DFT results

hybrid DFT (HSE06) gives Be5CdSe6 [P2_1] a computed least direct gap of 3.82 eV, a computed band gap with spin-orbit coupling of 3.68 eV, a density of 4.66 g/cm³ and an energy above competing phases of 50 meV/atom.
DFT (r2SCAN) gives the (2 1 0) face of gadolinium pyrosilicate (Gd2Si2O7) [Pnma] a surface energy of 1.1 J/m2.
DFT (r2SCAN) predicts that Zn8Hf3Sc [P3m1] has a volume of 16 Å³/atom.
DFT (r2SCAN) predicts that Ga3Ni2Mg4 [C2/m] has an energy of formation of -0.3 eV/atom.
r2SCAN+rVV10 gives TaCuK2S4 [Fddd] an energy above hull of 0.0 meV/atom, a cohesive energy of 4.57 eV/atom, a density of 3.65 g/cm³ and a formation energy with spin-orbit coupling of -1.242 eV/atom.
r2SCAN+U shifted to the HSE06 gap gives UK2RbF6 [R3] a refractive index at long wavelengths of 1.46, an electronic permittivity of 2.12, a refractive index at 589 nm of 1.48, a birefringence at long wavelengths of 0.003, a birefringence at 589 nm of 0.007 and an onset of direct absorption at 1 per μm of 3.34 eV.
DFT (r2SCAN) gives PbBi6O20P4 [P-1] a distance to the next valence band of 0.03 eV.
DFT (r2SCAN) predicts that Ir5V2Ti [Pbam] has a magnetisation of 0.092 T and a spin polarisation at Fermi level of 31 %.
r2SCAN+rVV10 gives NbSn2Bi [P-1] an energy of formation of -0.1 eV/atom.
r2SCAN+U gives VCr2InO6 [R3] a mean spins with what they induce (V) of 2 μB.
DFT (r2SCAN) gives Ta2MoRh [Fm-3m] an interband ε2 (0.5 eV) of 35, an interband ε2 (0.75 eV) of 20, an interband ε2 (1 eV) of 18, an interband ε2 (1.25 eV) of 20, an interband ε2 (1.5 eV) of 29 and an interband ε2 (2 eV) of 28.
DFT (r2SCAN) gives Zn2Au2Sc [P2_1/m] an electrons per atom (filled shells, Sc 3d) of 2.2, a band centre from the Fermi level (filled shells, Sc 3d) of -2.64 eV, an electrons per atom (filled shells, Au 5d) of 9.7, a band centre from the Fermi level (filled shells, Au 5d) of -5.29 eV, an electrons per atom (filled shells, Zn 3d) of 10 and a band centre from the Fermi level (filled shells, Zn 3d) of -7.76 eV.
DFT (r2SCAN) predicts that GaMnNi2 [I4/mmm] has a density of 8.38 g/cm³, an energy above competing phases of -38 meV/atom, a cohesive energy of 4.23 eV/atom and a states at Fermi level of 0.35 per eV per atom. When GaMnNi2 (L21, Fm-3m) is measured, the density is 8.09 g/cm³ (powder, X-ray density from cell 5.835 A, X-ray diffraction).
DFT (r2SCAN) predicts that Zn10Ni2Ca [Fmmm] has an absorption of a small sphere in water (400 to 700 nm) of 14 μm²/μm³ and an absorption of a small sphere in water (700 to 1350 nm) of 3.6 μm²/μm³.
DFT (r2SCAN) predicts that InPtRuZr [I-4m2] has a states at Fermi level with spin-orbit coupling of 0.26 per eV per atom.
r2SCAN with HSE06 band edges gives N incorporated on the O sublattice (N_O) in Pt2PdMgO6 [Cmmm] (defect at 8p (0.21, 0.37, 0), chemical potentials at which the host's decomposition phases coexist) a formation energy with Fermi level at valence band top (charge +1) of 2.42 eV, a formation energy with Fermi level at valence band top (charge 0) of 2.58 eV and a formation energy with Fermi level at valence band top (charge -1) of 3.77 eV.
DFT (r2SCAN) gives Ir4ZrY2Ge3 [P-4m2] a states at the Fermi level per eV per atom of its element (Y 4d) of 0.48, a states at the Fermi level per eV per atom of its element (Zr 4d) of 0.60, a states at the Fermi level per eV per atom of its element (Ir 5d) of 0.30, a states at the Fermi level per eV per atom of its element (Ge 4s) of 0.033 and a states at the Fermi level per eV per atom of its element (Ge 4p) of 0.27.
PET-OMAD-S (machine-learned potential) gives V2ZrScAs2 [I4mm] (remark: without LO-TO splitting) a top optical phonon of 285 cm-1.
r2SCAN with HSE06's shift predicts that Ta2O5-Al2O3-ZrO2 glass (19.8 mol% ZrO2 and 12.6 mol% Al2O3, balance Ta2O5) (remark: a learned potential made the glass) has a computed Tauc gap of 4.806 eV and a refractive index at 633 nm of 2.025.
DFT (r2SCAN) predicts that CdPb2TeO6 [C2/c] has a gap slope with pressure of 34.9 meV/GPa, a computed gap slope with log volume of -3.87 eV, a computed least direct gap slope with log volume of -5.42 eV and a hydrostatic bulk modulus of 111 GPa.
DFT (r2SCAN) predicts that ZrLu2O5 [Cmcm] (at a temperature of 300 K) has a lattice thermal conductivity within one 100 nm grain (a) of 7.7 W/(m K), a lattice thermal conductivity within one 100 nm grain (b) of 4.4 W/(m K) and a lattice thermal conductivity within one 100 nm grain (c) of 7.0 W/(m K).
r2SCAN+D3(BJ) predicts that AsP [P-3m1] (under 2 GPa) (remark: without LO-TO splitting) has a top optical phonon of 427 cm-1.
DFT (r2SCAN) gives SnPdHo [P-62m] a resistivity times mean free path along worst axis of 36.0 ×10⁻¹⁶ Ω m².
r2SCAN with spin–orbit coupling gives negative charge carriers (e⁻) in Zn2MgTe3 [Cc] a Seebeck coefficient at 900 K (doping 1e+18 per cm³) of -446 μV/K, a Seebeck coefficient at 900 K (doping 1e+19 per cm³) of -265 μV/K and a Seebeck coefficient at 900 K (doping 1e+20 per cm³) of -170 μV/K.